Simulation summary

| Crystal | Space group | Theory | Result |
|---|---|---|---|
| Ce3GeO8 | I-42m | r2SCAN shifted to the HSE06 gap | ordinary refractive index at 589 nm 2.43; nc(589 nm) 2.45 |
| C22H8F8 | P-1, triclinic | r2SCAN+rVV10 shifted to the HSE06 gap | refractive index at 589 nm in a direction 19° from the b axis 1.52; real part of the refractive index at 589 nm with the electric field 27° off the a axis 1.99; n(589 nm) at 35° from c 2.32 |
| Co3OF5 | P-1 | r2SCAN+U shifted to the HSE06 gap | n(589 nm) at 25° from c 1.64; refractive index at 589 nm in a direction 54° from the b axis 1.79; real part of the refractive index at 589 nm with the electric field 53° off the a axis 2.39 |
| Ag3(AsF6)F6 | P-1 | r2SCAN shifted to the HSE06 gap | n(589 nm) at 3° from c 1.30; real part of the refractive index at 589 nm with the electric field 25° off the a axis 2.13; refractive index at 589 nm in a direction 28° from the b axis 2.21 |
| Tl3Bi2ScS6 | C2/m | r2SCAN+rVV10 shifted to the HSE06 gap | index of refraction at 589 nm for light polarized perpendicular to the ab-plane 3.88; b-axis refractive index at 589 nm 3.91; refractive index along the a axis at 589 nm 3.92 |
| Ba3Gd(BO3)3 | R-3 | r2SCAN shifted to the HSE06 gap | ordinary refractive index at 589 nm 1.75; nc(589 nm) 1.76 |
| SrWF6 (strontium tungsten fluoride) | P-1, triclinic | r2SCAN+U shifted to the HSE06 gap | real part of the refractive index at 589 nm with the electric field 42° off the a axis 1.53; n(589 nm) at 35° from c 1.57; real part of the refractive index at 589 nm with the electric field 48° off the a axis 1.58 |
| PmSm4N5 | I4 | r2SCAN shifted to the HSE06 gap | ordinary refractive index at 589 nm 2.75; nc(589 nm) 2.79 |